Simulation summary

Formula; Symmetry; Theory; Result
wurtzite GaN; -; GGA-PBE; "unit-cell volume 47.06 Å³; number of formula units Z 2"
RhCuAl2; P4/mmm; DFT-LDA; "unit-cell volume 50.99 Å³; number of formula units Z 1"
Zr4RuPd; P4/mmm; r²SCAN+rVV10; "unit-cell volume 115.9 Å³; number of formula units Z 1"
BaLa2O4; Pnma; r²SCAN+rVV10; "unit-cell volume 493.4 Å³; number of atoms in the cell 28"
Ba6GeP2; C2/m; r²SCAN+rVV10; unit-cell volume (Z = 2) 842.0 Å³
Ta4GeB3; P63/mmc; r²SCAN; unit-cell volume (16 atoms) 213.8 Å³
Zr6TiVN2; Cm; r²SCAN; unit-cell volume (20 atoms) 359.8 Å³
LiPaI4; C2/m; r²SCAN+rVV10; unit-cell volume (Z = 2) 447.7 Å³
KNiP3O9; R3; r²SCAN+U; "unit-cell volume (hexagonal axes, Z = 3) 616.6 Å³; volume per atom 14.68 Å³"
La2RhGa4Sn2; I4/mmm; r²SCAN; unit-cell volume (18 atoms) 394.9 Å³
Sc5P4Se; I4/m; r²SCAN; unit-cell volume (20 atoms) 381.4 Å³
Cu2Zn2Ge3I12; P-1; r²SCAN+rVV10; unit-cell volume (Z = 2) 1289 Å³